Crystal; Symmetry; System; Theory; Remark; E_sol at the solubility limit [eV]; Volume change of the host lattice [Å³ per solute atom]
tetragonal Al2Pd5Y; I4/mmm; tin dissolved at low concentration; r2SCAN; it replaces Y; 0.27; -4.4
gamma-titanium monoaluminide; P4/mmm; copper dissolved at low concentration; r2SCAN; it replaces Al; 0.23; -2.2